Computed values

- Na2CeO3 (space group C2/c): HSE06, with a core hole HSE06 site-to-site O 1s BE range (max − min) 0.04 eV